First-principles data

According to r²SCAN, Bi2InO4F (space group P4/mmm) has a total magnetic moment of 0.00 μB per formula unit. According to LDA, NiFe (space group R$\bar{3}$m) has a total magnetic moment per formula unit of 2.86 μB. At the r²SCAN level, NaCa$_3$RuO$_6$ (space group R$\bar{3}$c) shows a total spin moment of 0.00 μB per formula unit. According to r²SCAN, GdNiGa (space group P$\bar{6}$2m) has a magnetic moment of 7.4 μB/formula unit. At the HSE06 level, Hf(CN$_2$)$_2$ (space group Pbcn) shows a total spin moment per formula unit of 0.00 μB. According to HSE12, V$_2$TiO$_5$ (space group Cmcm) (remark: other calculations of this phase find no net moment) has a total spin moment of 4.0 μB/formula unit. At the r²SCAN+U level, SrCaMnGaO$_5$ (space group C2) shows a magnetic moment of 0.00 μB per formula unit. According to r²SCAN, RbTcF$_5$ (space group C2/c) has a magnetic moment per formula unit of 0.00 μB.